1. CoNi3Sn4 (No. 10): PBEsol volume of the conventional unit cell (8 atoms) 133.5 Å³
2. NiCu3Al3 (No. 160): PBEsol volume of the conventional unit cell (hexagonal axes, 21 atoms) 265.8 Å³, volume per atom 12.66 Å³